Simulation summary

crystal  space group  system  method  remark  result
Ca4H6BrCl  C2/m  +1.5% uniaxial strain along [010]  MS0  -  harmonic average of the effective mass of holes over crystal directions 0.311 m_e
La₆SbPO₆  Cm, No. 8  -  r2SCAN meta-GGA  doubtful  harmonic average of the effective mass of holes over crystal directions 0.397 m_e
Mg₂Cd₂Se₂TeS  P1, No. 1  -  TASK  -  harmonic average of the effective mass of holes over crystal directions 0.555 m_e
Cd2Zn2Se3Te  C2  -  GGA-PBEsol  -  harmonic average of the effective mass of holes over crystal directions 0.165 m_e; G_VRH 20.29 GPa; E_Hill 54.15 GPa; isotropic Poisson ratio (VRH) 0.335; longitudinal wave velocity of the polycrystalline aggregate 3.797 km s⁻¹